Q: What does DFT-r2SCAN give for monoclinic neodymium metaborate (C2/c, no. 15) (remark: 4f levels left out)?
A: The theoretical band gap is 6.2 eV.

Q: What does r2SCAN+rVV10 give for CdTe (Pnma)?
A: The theoretical band gap is 1.3 eV.
When CdTe (zinc blende, F-43m) is measured, the band gap is 1.5 eV.

Task: estimate the DFT-HSE06 result for orthorhombic K$_2$ReO$_3$ (Immm, no. 71).
Answer: theoretical lowest direct bandgap 1.94 eV

Q: What does G0W0 from r2SCAN, before the exciton give for ilmenite cadmium metastannate (R$\bar{3}$, no. 148)?
A: The theoretical fundamental gap from G0W0 without electron–hole interaction is 3.08 eV.

Q: What does r2SCAN+rVV10 give for monoclinic TlNpSnSe$_3$ (P2$_1$/m, no. 11)?
A: The E$_{form}$ is -1.0 eV/atom.

Q: What does DFT-r2SCAN give for tetragonal HfTa$_2$Fe$_3$ (P4/mmm, no. 123)?
A: The magnitude of the Hf spin magnetic moment with spin-orbit coupling is 0.24 μB and the total spin magnetic moment with spin-orbit coupling is 1.20 μB per formula unit.

Task: estimate the DFT-r2SCAN result for trigonal CuBeAlSi$_2$S$_7$ (P3$_1$, no. 144).
Answer: misfit strain for the best simple symmetry-preserving match to GaAs(111) 2.2 %

Q: What does DFT-r2SCAN give for monoclinic Pd$_9$Zn$_3$B (P2$_1$/c, no. 14)?
A: The magnetic moment is 0.0 Bohr magnetons per atom.

Task: estimate the optB86b-vdW result for tetragonal Pt$_4$Zn (I4/m, no. 87).
Answer: E$_{form}$ -0.2 eV/atom

Task: estimate the DFT-r2SCAN result for YCoBi₂ (P4/nmm).
Answer: magnetic moment 0.3 Bohr magnetons per atom

Q: What does OFR2 give for an Al dopant on a Sn site (AlSn) (site 4 of 4) in trigonal ordered SnS$_{1.5}$Se$_{0.25}$Te$_{0.25}$ (P3m1, no. 156) (substitution level 1/16) (remark: doubtful: it includes the strain energy of another functional's geometry)?
A: The ΔE$_{sub}$ is -0.8 eV.

Task: estimate the r2SCAN+rVV10 result for triclinic C$_{14}$H$_{14}$N$_4$O$_3$ (P$\bar{1}$, no. 2).
Answer: energy above the convex hull 351 meV/atom, cohesive energy E$_c$ 4.87 eV/atom and density 1.49 g/cm³

Q: What does r2SCAN+rVV10 give for orthorhombic Sr$_4$Ir (Cmce, no. 64) (remark: metallic, and in good metals electrons carry most of the heat)?
A: The K/G is 1.70, the speed of longitudinal sound waves is 2.72 km/s, the speed of sound (transverse waves) is 1.56 km/s, the average sound velocity is 1.73 km/s, the T$_D$ is 146 K and the κ$_L$,min is 0.26 W m-1 K-1.

Q: What does DFT-r2SCAN give for orthorhombic SrIr$_2$B$_2$ (Fddd, no. 70) (remark: metallic, and in good metals electrons carry most of the heat)?
A: The electron thermal conductivity k$_e$ at 300 K (WF law) is 21 W m-1 K-1, the K/G is 2.45, the speed of longitudinal sound waves is 5.06 km/s, the speed of sound (transverse waves) is 2.60 km/s, the average sound velocity is 2.91 km/s, the T$_D$ is 350 K and the κ$_L$,min is 0.93 W m-1 K-1.

Q: What does DFT-r2SCAN give for Ir$_2$Si deposited on Si (110), with interfacial Ge?
A: The interfacial energy γ is -0.22 J m⁻².

Task: estimate the r2SCAN+U result for FeAs2O7 (C2).
Answer: plasma frequency ω$_p$ 1.71 eV, Fermi velocity v$_F$ (rms) 2.80 ×10⁵ m/s, λ × ρ$_0$ 49.1 ×10⁻¹⁶ Ω m², ħω_p,min 1.17 eV, maximum plasma energy ħω_p 2.21 eV and ρ$_{0λ}$ along the best axis 31.0 ×10⁻¹⁶ Ω m²

Q: What does DFT-r2SCAN give for LaSF (P4/nmm) (at 300 K)?
A: The intragrain lattice thermal conductivity along a for a grain size of 100 nm is 3.6 W m-1 K-1, the κ$_L$ along b in a single 100 nm grain is 3.6 W m-1 K-1 and the phonon thermal conductivity in the c direction inside one 100 nm grain is 3.3 W m-1 K-1.

Task: estimate the DFT-r2SCAN result for the tetragonal disodium tetrasulfide(001) surface (I$\bar{4}$2d, no. 122) (outermost layer 2 S, subsurface Na, 2 S and 2 Na).
Answer: theoretical surface band gap 1.76 eV

Q: What does DFT-r2SCAN give for monoclinic Pd$_6$PtAu (C2/m, no. 12)?
A: The normalized volume derivative of the magnetic moment, (V/M)(dM/dV) is 1.24 and the inverse volume compressibility is 188 GPa.

Task: estimate the DFT-r2SCAN result for monoclinic Sr$_2$ScSbO$_6$ (P2$_1$/c, no. 14).
Answer: mean static relative permittivity ε$_s$ 18.8, mean polar optical phonon energy 66 meV and average phonon energy 41 meV
Experiment gives Sr2ScSbO6 (tetragonal) a static permittivity of 12.5 (at 1 MHz).

Task: estimate the rVV10 result for a neutral N monovacancy (VN) (site 1 of 4) in monoclinic Al$_2$B$_5$N$_7$ (Cm, no. 8) (70-atom simulation cell, with respect to the elemental phases).
Answer: formation enthalpy 4.5 eV

Q: What does r2SCAN+rVV10 give for orthorhombic CdAlSbSe (Pca2$_1$, no. 29)?
A: The volume is 28 A^3/atom.

Q: What does DFT-r2SCAN give for tetragonal Ta$_2$WRh (P4/mmm, no. 123)?
A: The R(450 nm) is 57 %, the R(550 nm) is 62 %, the R(633 nm) is 62 % and the R(650 nm) is 61 %.

Task: estimate the DFT-r2SCAN result for rhombohedral Y$_3$Ni$_8$Cu (R3m, no. 160).
Answer: EFG V$_{zz}$ (Cu) -0.58 ×10²¹ V/m², Cu-site field-gradient asymmetry parameter 0.00, magnitude of C$_Q$(Cu) 3.08 MHz and Cu NQR frequency ν$_{NQR}$ (highest line) 1.54 MHz

Q: What does DFT-r2SCAN give for tetragonal Mg$_6$ZnCrO$_8$ (P4/mmm, no. 123)?
A: The Curie point is 271 K, the mean-field ordering temperature is 581 K and the paramagnetic Curie temperature θ$_p$ is 581 K.

Q: What does DFT-r2SCAN give for monoclinic plumbic oxide (C2/m, no. 12)?
A: The vibrational free energy F$_{vib}$ at T = 50 K is 55 meV/atom, the vibrational free energy F$_{vib}$ at T = 100 K is 52 meV/atom, the vibrational free energy F$_{vib}$ at T = 200 K is 39 meV/atom, the vibrational free energy F$_{vib}$ at T = 298 K is 18 meV/atom, the vibrational free energy F$_{vib}$ at T = 600 K is -86 meV/atom and the vibrational free energy F$_{vib}$ at T = 1000 K is -280 meV/atom.

Q: What does r2SCAN+rVV10 give for monoclinic Hf$_2$MoSe$_6$ (C2/m, no. 12)?
A: The density is 6.938 g/cm³, the mean distance to the closest neighbouring atom is 2.624 angstrom, the length of lattice vector a is 16.54 angstrom, the lattice constant b is 3.683 angstrom, the unit-cell edge length c is 7.618 angstrom and the conventional unit-cell parameter β is 107.1 deg.

Q: What does DFT-r2SCAN give for tetragonal Na$_5$Sm$_4$Si$_4$O$_{16}$F (I$\bar{4}$, no. 82)?
A: The valence-band separation E$_{v1}$ − E$_{v2}$ is 0.00 eV.

Q: What does DFT-r2SCAN give for tetragonal ZrVN$_2$ (P4/mmm, no. 123)?
A: The density is 6.455 g/cm³, the mean distance to the closest neighbouring atom is 2.219 angstrom, the average distance d$_{avg}$ from Zr to the 6 nearest atoms is 2.220 angstrom and the average distance d$_{avg}$ from V to the 6 nearest atoms is 2.220 angstrom.

Q: What does r2SCAN+D3(BJ) give for the monoclinic GaAl$_2$N$_3$(100) surface (C2/m, no. 12) (t$_{film}$ = 18.5 Å)?
A: The surface electron affinity (EA) is 2.3 eV.

Q: What does DFT-HSE06 give for Cs2Ca2PAs (P4mm)?
A: The theoretical band gap is 2.3 eV.

Q: What does DFT-r2SCAN give for tetragonal Ni$_2$TiIn (P4/mmm, no. 123)?
A: The DOS(E$_F$) is 0.50 per eV per atom.